Formula & Space group & Theory & Result \\
\hline
cubic Zr₃Ni₃As₄ (zirconium nickel arsenide) & I-43d, no. 220 & r²SCAN & unit cell volume (40 atoms) 643.2 Å³ \\
rhombohedral Ta-W-Sn compound Ta₅W₄Sn & R-3m, no. 166 & r²SCAN & unit cell volume (hexagonal axes, Z = 3) 519.6 Å³ \\
tetragonal BiLiO₆Te & P4₂nm, no. 102 & r2SCAN+rVV10 & unit cell volume (18 atoms) 208.1 Å³ \\
tetragonal LiTiN₂ (lithium titanium nitride) & I-42d, no. 122 & r²SCAN & unit cell volume (16 atoms) 202.2 Å³ \\